Simulation summary

K2PtF6 in P-3m1 by r²SCAN+rVV10 → modulus of rigidity 20 GPa, Young's modulus of elasticity 51 GPa
CsAl(CO3)2 in R-3c by r2SCAN → modulus of rigidity 34 GPa, Young's modulus of elasticity 87 GPa
Cs2AuBrF8 in Immm by r²SCAN+rVV10 → modulus of rigidity 11 GPa, Young's modulus of elasticity 30 GPa
niobium iridium germanide (NbIrGe) in Pnma by PBE → modulus of rigidity 93.1 GPa, Young's modulus of elasticity 245 GPa
K3Nb3V2O14 in P-3m1 by r²SCAN+rVV10 → modulus of rigidity 35 GPa, Young's modulus of elasticity 88 GPa
L12 titanium trialuminide in Pm-3m by r2SCAN → modulus of rigidity 79 GPa, Young's modulus of elasticity 193 GPa [experiment: TiAl3 (DO_22, I4/mmm): Young's modulus = 216 GPa (298 K); TiAl3 (tI8, I4/mmm): shear modulus = 93 GPa (polycrystal, average of single-crystal constants)]
TiNbC2 in R-3m by r2SCAN → modulus of rigidity 210 GPa, Young's modulus of elasticity 507 GPa
thallium gold fluoride (TlAuF6) in P4_12_12 by r²SCAN+rVV10 → modulus of rigidity 18 GPa, Young's modulus of elasticity 47 GPa
intermetallic LaCoAl3 in I4mm by r2SCAN → modulus of rigidity 49 GPa, Young's modulus of elasticity 123 GPa
corundum-type titanium sesquioxide by PBE → modulus of rigidity 87 GPa, Young's modulus of elasticity 229 GPa [experiment: shear modulus = 94.5 GPa]
intermetallic CsRhSn4 in I4/mcm by r2SCAN → modulus of rigidity 18 GPa, Young's modulus of elasticity 46 GPa
intermetallic ScAu2Al in Fm-3m by r2SCAN → modulus of rigidity 22 GPa, Young's modulus of elasticity 64 GPa